Computed values

compound; space group; theory; reflectance at a wavelength of 450 nm [%]; reflectance at a wavelength of 550 nm [%]; reflectance at a wavelength of 633 nm [%]; reflectance at a wavelength of 650 nm [%]
LaNi3Pd2; #191; r2SCAN meta-GGA; 57; 58; 60; 60
LaIrAl4; #51; r2SCAN meta-GGA; 56; 57; 57; 58
MnRhZn2; #139; r2SCAN meta-GGA; 53; 55; 49; 48
Ca2Ag9In; #166; r2SCAN meta-GGA; 68; 77; 80; 81
Li4Nd3Ge4; #71; r2SCAN meta-GGA; 44; 43; 46; 46
Ti3GaB4; #47; r2SCAN meta-GGA; 44; 51; 53; 54
Pd5AgAs2; Immm; r2SCAN meta-GGA; 46; 57; 63; 63
MoNiIr; #11; r2SCAN meta-GGA; 64; 61; 64; 64
Ac3SiSe2; #71; r2SCAN+rVV10; 26; 24; 24; 25
TaPd12In3; P4/mmm; r2SCAN meta-GGA; 56; 65; 68; 68
GaSnGe2; #122; r2SCAN meta-GGA; 31; 28; 29; 29
Ti2MnSi2; P4/mbm; r2SCAN meta-GGA; 49; 47; 50; 50